C8H6BrCl3O (P-1) by r2SCAN+rVV10 -> elastic constant (C45) -1.0 GPa, elastic constant (C46) -1.1 GPa, elastic constant (C56) 1.4 GPa
Ga3 Sr5 (#140) by r2SCAN meta-GGA -> elastic constant (C11) 35.4 GPa, elastic constant (C12) 26.5 GPa, elastic constant (C13) 16.3 GPa, elastic constant (C33) 41.2 GPa, elastic constant (C44) 17.1 GPa, elastic constant (C66) 21.7 GPa
Ga2 N1 Sr6 (#14) by r2SCAN meta-GGA -> elastic constant (C11) 46.7 GPa, elastic constant (C12) 13.7 GPa, elastic constant (C13) 14.9 GPa, elastic constant (C22) 23.2 GPa, elastic constant (C23) 14.4 GPa, elastic constant (C33) 45.7 GPa
TiCu4Al (Cmmm) by r2SCAN meta-GGA -> elastic constant (C11) 313 GPa, elastic constant (C12) 116 GPa, elastic constant (C13) 33.4 GPa, elastic constant (C22) 213 GPa, elastic constant (C23) 132 GPa, elastic constant (C33) 301 GPa
Gd2 Ge2 O7 (#12) by r2SCAN meta-GGA -> elastic constant (C44) 56.1 GPa, elastic constant (C55) 64.3 GPa, elastic constant (C66) 42.5 GPa, elastic constant (C15) -13.3 GPa, elastic constant (C25) 37.3 GPa, elastic constant (C35) 14.5 GPa
HfTi3As2P2 (P3m1) by r2SCAN meta-GGA -> elastic constant (C11) 223 GPa, elastic constant (C12) 82.6 GPa, elastic constant (C13) 95.6 GPa, elastic constant (C33) 247 GPa, elastic constant (C44) 131 GPa, elastic constant (C14) -3.8 GPa
Ga1 Mn1 Ni4 (#12) by r2SCAN meta-GGA -> elastic constant (C46) -4.7 GPa
Ga2 Mn1 S1 Te3 (#1) by r2SCAN+rVV10 -> elastic constant (C24) 4.6 GPa, elastic constant (C25) 0.7 GPa, elastic constant (C26) 4.0 GPa, elastic constant (C34) 4.4 GPa, elastic constant (C35) -5.0 GPa, elastic constant (C36) 0.6 GPa
As3 Cu1 Sn2 (#9) by r2SCAN+rVV10 -> elastic constant (C11) 116 GPa, elastic constant (C12) 43.0 GPa, elastic constant (C13) 36.9 GPa, elastic constant (C22) 117 GPa, elastic constant (C23) 36.8 GPa, elastic constant (C33) 124 GPa
Al1 Ge1 La1 (#109) by r2SCAN meta-GGA -> elastic constant (C11) 117 GPa, elastic constant (C12) 45.9 GPa, elastic constant (C13) 48.7 GPa, elastic constant (C33) 174 GPa, elastic constant (C44) 58.8 GPa, elastic constant (C66) 68.5 GPa
C7H14BiNO2S2 (#4) by r2SCAN+rVV10 -> elastic constant (C44) 7.1 GPa, elastic constant (C55) 8.6 GPa, elastic constant (C66) 5.3 GPa, elastic constant (C15) 1.2 GPa, elastic constant (C25) -1.4 GPa, elastic constant (C35) 6.3 GPa
Ba3La2YTe6 (C2/m) by r2SCAN+rVV10 -> elastic constant (C44) 40.4 GPa, elastic constant (C55) 40.2 GPa, elastic constant (C66) 26.8 GPa, elastic constant (C15) -18.8 GPa, elastic constant (C25) 18.9 GPa, elastic constant (C35) 0.0 GPa
Cr1 O14 P4 V1 (#1) by r2SCAN+U -> elastic constant (C45) 23.9 GPa, elastic constant (C46) -0.5 GPa, elastic constant (C56) -3.6 GPa
Ca2Co2Ir3B4 (Fmmm) by r2SCAN meta-GGA -> elastic constant (C11) 359 GPa, elastic constant (C12) 92.0 GPa, elastic constant (C13) 103 GPa, elastic constant (C22) 313 GPa, elastic constant (C23) 125 GPa, elastic constant (C33) 379 GPa
Ca1 Co1 Zn3 (#63) by r2SCAN meta-GGA -> elastic constant (C44) 12.5 GPa, elastic constant (C55) 31.7 GPa, elastic constant (C66) 40.7 GPa
Ge4 Ir1 Rh3 Y2 (#115) by r2SCAN meta-GGA -> elastic constant (C11) 238 GPa, elastic constant (C12) 113 GPa, elastic constant (C13) 103 GPa, elastic constant (C33) 236 GPa, elastic constant (C44) 73.0 GPa, elastic constant (C66) 104 GPa
Ca1 Fe1 O7 P2 (#2) by r2SCAN+U -> elastic constant (C45) 6.3 GPa, elastic constant (C46) 1.6 GPa, elastic constant (C56) 2.9 GPa
N3 P1 Si1 (#9) by r2SCAN meta-GGA -> elastic constant (C46) -1.3 GPa
Co1 Hf1 Mg1 Rh1 (#216) by r2SCAN meta-GGA -> elastic constant (C11) 208 GPa, elastic constant (C12) 103 GPa, elastic constant (C44) 75.0 GPa
rhombohedral BaTiO3 (#160) by r2SCAN meta-GGA -> elastic constant (C11) 261 GPa, elastic constant (C12) 72.8 GPa, elastic constant (C13) 33.4 GPa, elastic constant (C33) 241 GPa, elastic constant (C44) 40.6 GPa, elastic constant (C14) -45.7 GPa
Nd2 O11 Te4 (#15) by r2SCAN meta-GGA -> elastic constant (C11) 149 GPa, elastic constant (C12) 33.5 GPa, elastic constant (C13) 35.2 GPa, elastic constant (C22) 99.3 GPa, elastic constant (C23) 40.1 GPa, elastic constant (C33) 72.3 GPa
Cu1 Ge1 P3 Si1 (#8) by r2SCAN meta-GGA -> elastic constant (C11) 206 GPa, elastic constant (C12) 41.8 GPa, elastic constant (C13) 49.5 GPa, elastic constant (C22) 180 GPa, elastic constant (C23) 66.5 GPa, elastic constant (C33) 177 GPa
Al3 Cu1 Ge2 La3 (#189) by r2SCAN meta-GGA -> elastic constant (C11) 80.9 GPa, elastic constant (C12) 64.8 GPa, elastic constant (C13) 55.8 GPa, elastic constant (C33) 143 GPa, elastic constant (C44) 71.0 GPa
Sc3 Se2 Te2 (#12) by r2SCAN+rVV10 -> elastic constant (C46) -0.4 GPa